Simulation summary

| Formula | Symmetry | Method | Result |
|---|---|---|---|
| Li₆NiO₄ | Pmmn, #59 | r2SCAN+U | electron mass (along b) 5.3 m_e; electron mass (along a) 8.3 m_e; electron mass (along c) 14 m_e |
| K3CeBi2Se6 | C2/m | r2SCAN+rVV10 | electron mass (along a) 0.79 m_e; electron mass (along b) 0.79 m_e; electron mass (normal to the ab plane) 41 m_e |